DFT-r2SCAN predicts that Al<sub>2</sub>CO in Pna2<sub>1</sub> has a refractive indices for light polarised (along a) of 2.204, a refractive indices for light polarised (along b) of 2.200 and a refractive indices for light polarised (along c) of 2.254. Experimentally, Al2CO (hexagonal, P63mc) has a refractive index of 2.11 (at 589 nm, in the basal plane) and a refractive index of 2.16 (at 589 nm, along c).
r2SCAN and r2SCAN+rVV10 gives In<sub>2</sub>SeS in P3m1 a refractive indices for light polarised (across c) of 2.612 and a refractive indices for light polarised (along c) of 2.356.
DFT-r2SCAN predicts that Na3ReO5 in P3121 has a refractive indices for light polarised (across c) of 1.728 and a refractive indices for light polarised (along c) of 1.741.
DFT-r2SCAN gives SmK<sub>2</sub>P<sub>2</sub>S<sub>7</sub> in C2 a refractive indices for light polarised (at θ = 5° from z and φ = 180° from x) of 1.851, a refractive indices for light polarised (along b) of 2.080 and a refractive indices for light polarised (at θ = 85° from z and φ = 0° from x) of 2.144.
DFT-r2SCAN gives SnPtS in Pca2<sub>1</sub> a refractive indices for light polarised (along a) of 4.111, a refractive indices for light polarised (along b) of 4.073 and a refractive indices for light polarised (along c) of 4.165.
DFT-r2SCAN gives NbSeO<sub>5</sub> in P1 a refractive indices for light polarised (at θ = 79° from z and φ = −77° from x) of 1.871, a refractive indices for light polarised (at θ = 65° from z and φ = −172° from x) of 2.027 and a refractive indices for light polarised (at θ = 27° from z and φ = 35° from x) of 2.220.
DFT-r2SCAN predicts that NbCu<sub>3</sub>Te<sub>3</sub>S in R3m has a refractive indices for light polarised (across c) of 3.005 and a refractive indices for light polarised (along c) of 2.840.
DFT-r2SCAN gives cristobalite-type PON in I2<sub>1</sub>2<sub>1</sub>2<sub>1</sub> a refractive indices for light polarised (along a) of 1.678, a refractive indices for light polarised (along b) of 1.816 and a refractive indices for light polarised (along c) of 1.733.